First-principles data

We ran SG4 on CuHgAlSe3 (space group Cm, No. 8) and found that its bulk modulus is 64 GPa.

When a neutral N vacancy (next to 3 Al and 1 In) in In3Al4N7 (space group Imm2) (28-atom cell) is calculated with PBEsol (remark: doubtful), the net spin moment of the cell is 0.310 μB and the largest spin moment on one atom is 0.011 μB.